formula & symmetry & method & remark & result \\
\hline
MgZnMoO$_4$ & Imma, no. 74 & r2SCAN+U & - & calculated density 5.31 g/cm^3 \\
Ag2PdO2 & Immm & r2SCAN meta-GGA & - & calculated density 8.63 g/cm^3; E$_{coh}$ per atom 3.42 eV atom⁻¹ \\
ScMn$_4$Al$_8$ & I4/mmm, no. 139 & r2SCAN meta-GGA & - & calculated density 4.11 g/cm^3; formation energy ΔE$_{cp}$ relative to the most competing phases 17 meV/atom; E$_{coh}$ per atom 3.86 eV atom⁻¹; D(E$_F$) 0.28 per eV per atom \\
amorphous Ni77Y23 & - & r2SCAN meta-GGA & a learned potential made the glass & mass density (ρ) 7.524 g/cm^3; formation energy E$_f$ -0.190 eV atom⁻¹ \\
Au$_2$AgGa & Pmc2$_1$, no. 26 & r2SCAN meta-GGA & - & calculated density 13.35 g/cm^3; formation energy ΔE$_{cp}$ relative to the most competing phases 22 meV/atom; E$_{coh}$ per atom 3.27 eV atom⁻¹; D(E$_F$) 0.25 per eV per atom \\
CoZn & Pnma, no. 62 & DFT (PBEsol) & - & calculated density 8.92 g/cm^3; formation energy ΔE$_{cp}$ relative to the most competing phases 91 meV/atom; D(E$_F$) 1.05 per eV per atom \\
ErCuO$_2$ & P2/c, no. 13 & r2SCAN+U & - & calculated density 7.78 g/cm^3; formation energy ΔE$_{cp}$ relative to the most competing phases 34 meV/atom \\
Cs$_3$SO$_4$F & P$\bar{4}$3m, no. 215 & HSE06 hybrid DFT & - & calculated density 3.996 g/cm^3; average nearest-neighbour interatomic distance 2.151 Å; lattice parameter along the a axis 5.977 Å; average S-site bond length (4 nearest neighbors) 1.482 Å \\